{"compound": "cubic Na2AuBi", "space_group": "F-43m, #216", "method": "DFT (r2SCAN)", "magnetic moment [μB per formula unit]": 0.00}
{"compound": "monoclinic TiIr3O8", "space_group": "P2, #3", "method": "DFT (PBEsol)", "M_tot per f.u. [μB]": 0.00}